Calculated properties

Task: estimate the DFT-PBEsol result for sphalerite SeZn (relaxed from R3m).
Answer: E − E_rocksalt -258.3 meV/atom

Task: estimate the r2SCAN+D3(BJ) result for OSr (P6₃/mmc) (starting from the wurtzite structure) (remark: doubtful: it includes the strain energy of another functional's geometry).
Answer: E − E_rocksalt 108.7 meV/atom